Simulation summary

ordered In0.5Ga0.5Sb0.5As0.5 in No. 156
functional: r2SCAN
unit cell volume (12 atoms): 345.7 Å³

Nb3LiO8 in No. 157
functional: HSE06
unit cell volume: 133.2 Å³
number of atoms in the cell: 12

rhombohedral UCaO4
functional: r2SCAN
unit cell volume (hexagonal axes, 18 atoms): 229.0 Å³

Sn3C2Ge in Cm
functional: PET-MAD-S 1.6 (machine-learned potential)
unit cell volume: 233.5 Å³
number of atoms in the cell: 12
volume per atom: 19.46 Å³

monoclinic Sm2O3
functional: r2SCAN
unit cell volume (30 atoms): 448.5 Å³
volume per atom: 14.95 Å³

PrPdCu4 in F-43m
functional: r2SCAN
unit cell volume: 362.4 Å³
number of atoms in the cell: 24

Ti8N7 in No. 225
functional: r2SCAN
unit cell volume: 603.6 Å³
number of atoms in the cell: 60
volume per atom: 10.06 Å³

ZnTe
functional: bond-order (force field)
unit cell volume: 219.1 Å³
number of atoms in the cell: 8

SnCu2P2Cl2 in No. 42
functional: PBE
unit cell volume (28 atoms): 637.8 Å³
volume per atom: 22.78 Å³

AlPd3Ni3Ta in No. 42
functional: PBEsol
unit cell volume (Z = 8): 837.1 Å³

Sr4Mn4Sn3Ge in I4mm
functional: PET-OMat-S (machine-learned potential)
remark: not the ground state
unit cell volume: 660.2 Å³
number of formula units Z: 2
volume per atom: 27.51 Å³

MgGeN2 in R-3m
functional: r2SCAN
unit cell volume (hexagonal axes): 112.8 Å³
number of formula units Z: 3

In4Cs4Po3Te in No. 8
functional: r2SCAN
unit cell volume: 1078 Å³
number of formula units Z: 2

ZnBa2SeO6 in No. 225
functional: HSEsol
unit cell volume (40 atoms): 487.9 Å³

C54 TiGe2 in No. 70
functional: PET-OMat-S (machine-learned potential)
unit cell volume (24 atoms): 388.6 Å³

ReLi2Cl6 in No. 162
functional: r2SCAN+rVV10
remark: not the ground state
unit cell volume: 193.0 Å³
number of formula units Z: 1

ZrSrO3 in No. 63
functional: r2SCAN
unit cell volume (Z = 8): 558.6 Å³
volume per atom: 13.97 Å³

Al6TiNi3Pt2 in No. 38
functional: PBEsol
unit cell volume: 321.7 Å³
number of formula units Z: 2

Au3Ho in No. 59
functional: r2SCAN+D4
unit cell volume: 154.1 Å³
number of atoms in the cell: 8

BiTlS2 in No. 194
functional: r2SCAN
unit cell volume: 436.5 Å³
number of atoms in the cell: 16

In2NP in P3m1
functional: PET-MAD-S 1.6 (machine-learned potential)
unit cell volume: 81.10 Å³
number of atoms in the cell: 4

Ir4SiGe in No. 187
functional: RPBE
unit cell volume: 87.04 Å³
number of formula units Z: 1

Hg5ZnSe5Te in P3
functional: Stillinger-Weber (force field)
unit cell volume (Z = 1): 336.1 Å³

Ru3Nb in No. 166
functional: r2SCAN-L
unit cell volume (hexagonal axes, 12 atoms): 177.0 Å³